LaAl5 (P6/mmm) by r²SCAN -> cell volume V (6 atoms) 119.9 Å³
Sr3ZnNb2O9 (P-3m1) by HSE06 -> unit cell volume (15 atoms) 193.8 Å³, volume per atom 12.92 Å³
Sb2S3 (P21/c) by r²SCAN+rVV10 -> volume of the unit cell (20 atoms) 521.8 Å³
Li3Nb2VCo3Al3 (Imm2) by revPBE0 -> conventional cell volume (24 atoms) 300.0 Å³
LaGe (Cmcm) by r²SCAN -> cell volume V (16 atoms) 431.0 Å³
Ta5NbN6 (P-6) by PBEsol -> cell volume 134.9 Å³, number of formula units Z 1
L12 ScGa3 (Pm-3m) by PBE -> unit cell volume 70.19 Å³, number of formula units Z 1
Fe6PtGe (P4/mmm) by MACE-MPA-0 (machine-learned potential) -> cell volume V 101.1 Å³, number of atoms in the cell 8
RhSi2 (Fm-3m) by PET-OMAD-S (machine-learned potential) -> unit cell volume 178.8 Å³, number of formula units Z 4
ZnYAl4 (Immm) by SevenNet-l3i5 (machine-learned potential) -> volume of the conventional unit cell (12 atoms) 229.4 Å³, volume per atom 19.11 Å³
RbCaAs (P4/nmm) by r²SCAN+rVV10 -> unit cell volume (6 atoms) 206.3 Å³, volume per atom 34.38 Å³
Mg2ZnO3 (I4/mmm) by rigid-ion Morse (force field) -> conventional cell volume (12 atoms) 112.4 Å³
Rb4AgAuSb2 (C2/m) by r²SCAN+rVV10 -> cell volume (16 atoms) 584.2 Å³, volume per atom 36.51 Å³
Hf2Ti3Co2Pd13 (P4/mmm) by r²SCAN -> cell volume (20 atoms) 295.0 Å³
BiInSe3 (P21/m) by r²SCAN -> conventional cell volume (10 atoms) 288.3 Å³
AgTaMo2S6 (Cmc21) by r²SCAN+rVV10 -> volume of the conventional unit cell (40 atoms) 778.8 Å³
Ca2FeTl2O6 (Cmce) by PBE+U -> volume of the conventional unit cell 638.0 Å³, number of atoms in the cell 44
PtAl7F24 (C2/m) by r²SCAN -> volume of the conventional unit cell (64 atoms) 758.4 Å³
CdHg4Se4Te (Imm2) by PET-OMat-S (machine-learned potential) -> volume of the unit cell (20 atoms) 637.4 Å³
SrAlZn2Ga (Imm2) by SOGGA11 -> cell volume V 223.1 Å³, number of atoms in the cell 10
Sr2Mg3In (P63/mmc) by r²SCAN -> cell volume 357.8 Å³, number of atoms in the cell 12, volume per atom 29.82 Å³
OsO3 (P6/mmm) by r²SCAN -> conventional cell volume 41.37 Å³, number of atoms in the cell 4, volume per atom 10.34 Å³
PbCd2Se3 (Imm2) by PBEsol -> conventional cell volume (12 atoms) 374.6 Å³, volume per atom 31.22 Å³
CaMg5La2 (I4/mmm) by PBEsol -> unit cell volume 443.7 Å³, number of atoms in the cell 16